r2SCAN meta-GGA run on fergusonite TmNbO4, T = 600 K finished: frequency at 50% cumulative lattice thermal conductivity = 74 cm⁻¹, frequency at 90% cumulative lattice thermal conductivity = 391 cm⁻¹